DFT results

DFT-r2SCAN run on Ti₃Rh₂Zn₃ (P6̄2m, #189) finished: zinc electric field gradient (Vzz) = -4.78 ×10²¹ V/m², EFG asymmetry (Zn) = 0.73, absolute value of the nuclear quadrupole coupling constant of zinc = 14.1 MHz, highest-frequency Zn NQR line = 3.90 MHz
DFT-r2SCAN run on Sc₈GaAl₂ (Immm, #71) finished: gallium electric field gradient (Vzz) = 1.56 ×10²¹ V/m², EFG asymmetry (Ga) = 0.91, absolute value of the nuclear quadrupole coupling constant of gallium = 6.46 MHz, highest-frequency Ga NQR line = 3.65 MHz, aluminum electric field gradient (Vzz) = 1.65 ×10²¹ V/m², EFG asymmetry (Al) = 0.71
r2SCAN+rVV10 run on K3NaTl2I6 (C2/m) finished: sodium electric field gradient (Vzz) = 0.016 ×10²¹ V/m², EFG asymmetry (Na) = 0.10, absolute value of the nuclear quadrupole coupling constant of sodium = 0.040 MHz, highest-frequency Na NQR line = 0.020 MHz, thallium electric field gradient (Vzz) = 1.34 ×10²¹ V/m², EFG asymmetry (Tl) = 0.08
DFT-r2SCAN run on Sc₃MnRh₄ (P4/mmm, #123) finished: manganese electric field gradient (Vzz) = 0.31 ×10²¹ V/m², EFG asymmetry (Mn) = 0.00, absolute value of the nuclear quadrupole coupling constant of manganese = 2.46 MHz, highest-frequency Mn NQR line = 0.739 MHz
DFT-r2SCAN run on BaCuAl₆ (P4/mmm, #123) finished: barium electric field gradient (Vzz) = 3.89 ×10²¹ V/m², EFG asymmetry (Ba) = 0.00, absolute value of the nuclear quadrupole coupling constant of barium = 22.2 MHz, highest-frequency Ba NQR line = 11.1 MHz, copper electric field gradient (Vzz) = 0.43 ×10²¹ V/m², EFG asymmetry (Cu) = 0.00
DFT-r2SCAN run on AgBi₃O₂(PO₄)₂ (P1, #1) finished: silver electric field gradient (Vzz) = 12.1 ×10²¹ V/m², EFG asymmetry (Ag) = 0.85
r2SCAN+rVV10 run on K₃Pm₃NpS₈ (R3̄m, #166) finished: potassium electric field gradient (Vzz) = -1.50 ×10²¹ V/m², EFG asymmetry (K) = 0.19, absolute value of the nuclear quadrupole coupling constant of potassium = 2.19 MHz, highest-frequency K NQR line = 1.10 MHz
r2SCAN+rVV10 run on CuGa₂AsTe₂ (I4̄m2, #119) finished: copper electric field gradient (Vzz) = -1.37 ×10²¹ V/m², EFG asymmetry (Cu) = 0.00, absolute value of the nuclear quadrupole coupling constant of copper = 7.30 MHz, highest-frequency Cu NQR line = 3.65 MHz, gallium electric field gradient (Vzz) = -2.04 ×10²¹ V/m², EFG asymmetry (Ga) = 0.52
r2SCAN+rVV10 run on CdOH (C2/m, #12) finished: hydrogen electric field gradient (Vzz) = 4.41 ×10²¹ V/m², EFG asymmetry (H) = 0.00, absolute value of the nuclear quadrupole coupling constant of hydrogen = 0.305 MHz, highest-frequency H NQR line = 0.229 MHz
DFT-r2SCAN run on BaAc₂ZnO₅ (I4/mcm, #140) finished: barium electric field gradient (Vzz) = -5.58 ×10²¹ V/m², EFG asymmetry (Ba) = 0.00, absolute value of the nuclear quadrupole coupling constant of barium = 31.8 MHz, highest-frequency Ba NQR line = 15.9 MHz, zinc electric field gradient (Vzz) = -4.71 ×10²¹ V/m², EFG asymmetry (Zn) = 0.00
DFT-r2SCAN run on Ba3HoRu2O9 (P63/mmc) finished: ruthenium electric field gradient (Vzz) = -9.53 ×10²¹ V/m², EFG asymmetry (Ru) = 0.00, absolute value of the nuclear quadrupole coupling constant of ruthenium = 106 MHz, highest-frequency Ru NQR line = 31.8 MHz
DFT-r2SCAN run on Ca₃ScPt₄ (P4/mmm, #123) finished: scandium electric field gradient (Vzz) = 0.99 ×10²¹ V/m², EFG asymmetry (Sc) = 0.00, absolute value of the nuclear quadrupole coupling constant of scandium = 5.28 MHz, highest-frequency Sc NQR line = 1.13 MHz
DFT-r2SCAN run on Ac₂H₂TeS (P3̄m1, #164) finished: tellurium electric field gradient (Vzz) = 7.51 ×10²¹ V/m², EFG asymmetry (Te) = 0.00, sulfur electric field gradient (Vzz) = 0.24 ×10²¹ V/m², EFG asymmetry (S) = 0.00, absolute value of the nuclear quadrupole coupling constant of sulfur = 0.405 MHz, highest-frequency S NQR line = 0.202 MHz
DFT-r2SCAN run on Ta₅W (P4/mmm, #123) finished: tungsten electric field gradient (Vzz) = -2.17 ×10²¹ V/m², EFG asymmetry (W) = 0.00
DFT-r2SCAN run on Sr₂ScRh₄Sn₃ (P4̄m2, #115) finished: strontium electric field gradient (Vzz) = 1.54 ×10²¹ V/m², EFG asymmetry (Sr) = 0.52, absolute value of the nuclear quadrupole coupling constant of strontium = 11.3 MHz, highest-frequency Sr NQR line = 1.85 MHz, scandium electric field gradient (Vzz) = 2.87 ×10²¹ V/m², EFG asymmetry (Sc) = 0.00
r2SCAN+rVV10 run on Tl₂TeO₂F₄ (C2/m, #12) finished: thallium electric field gradient (Vzz) = -5.14 ×10²¹ V/m², EFG asymmetry (Tl) = 0.90, tellurium electric field gradient (Vzz) = -47.2 ×10²¹ V/m², EFG asymmetry (Te) = 0.02, oxygen electric field gradient (Vzz) = 16.9 ×10²¹ V/m², EFG asymmetry (O) = 0.03